First-principles data

Task: estimate the optB88-vdW result for NiAs-type PtSn.
Answer: conventional cell volume 83.64 Å³ and number of atoms in the cell 4

Task: estimate the r2SCAN+rVV10 result for La2Sb (space group I4/mmm, tetragonal).
Answer: unit cell volume (12 atoms) 389.9 Å³